Calculated properties

CoLaP2Ru (#119) | DFT-r2SCAN | mean Bader charge (La): 1.53 e | mean Bader charge (Co): 0.12 e | mean Bader charge (Ru): -0.20 e | mean Bader charge (P): -0.73 e
Hf4PdAl (I422) | DFT-r2SCAN | mean Bader charge (Hf): 0.72 e | mean Bader charge (Pd): -2.21 e | mean Bader charge (Al): -0.66 e
Al4Sc3Zn2 (#12) | DFT-r2SCAN | mean Bader charge (Sc): 1.40 e | mean Bader charge (Zn): -1.58 e | mean Bader charge (Al): -0.25 e
Co3Pt12Zn (#123) | DFT-r2SCAN | mean Bader charge (Co): 0.79 e | mean Bader charge (Pt): -0.26 e | mean Bader charge (Zn): 0.80 e
alpha-LiUO2(AsO4) (P-1) | DFT-r2SCAN | mean Bader charge (Li): 0.92 e | mean Bader charge (U): 3.09 e | mean Bader charge (As): 2.86 e | mean Bader charge (O): -1.14 e
Br6Cs2ScTl (#148) | r²SCAN+rVV10 | mean Bader charge (Cs): 0.87 e | mean Bader charge (Tl): 0.68 e | mean Bader charge (Sc): 1.92 e | mean Bader charge (Br): -0.73 e
C22H32MnN12O10 (#2) | r²SCAN+rVV10 | mean Bader charge (Mn): 1.61 e | mean Bader charge (C): 0.59 e | mean Bader charge (O): -1.27 e | mean Bader charge (N): -0.92 e | mean Bader charge (H): 0.29 e
Ca3Pt2Si4 (#12) | DFT-r2SCAN | mean Bader charge (Ca): 1.39 e | mean Bader charge (Pt): -2.11 e | mean Bader charge (Si): 0.01 e
MnRhGe (P-62m) | DFT-r2SCAN | mean Bader charge (Mn): 0.88 e | mean Bader charge (Rh): -0.68 e | mean Bader charge (Ge): -0.19 e
Pd8In2Te (P4/mmm) | DFT-r2SCAN | mean Bader charge (Pd): -0.25 e | mean Bader charge (In): 0.85 e | mean Bader charge (Te): 0.30 e
Cu2PtSr (#59) | DFT-r2SCAN | mean Bader charge (Sr): 1.40 e | mean Bader charge (Pt): -1.22 e | mean Bader charge (Cu): -0.09 e
Gd3Pt (#62) | DFT-r2SCAN | mean Bader charge (Gd): 0.83 e | mean Bader charge (Pt): -2.49 e